Calculated properties

compound	space group	theory	conventional cell volume (Z = 2) [Å³]
C2 K2 Pt1	P6$_{3}$/mmc	r2SCAN meta-GGA	234.3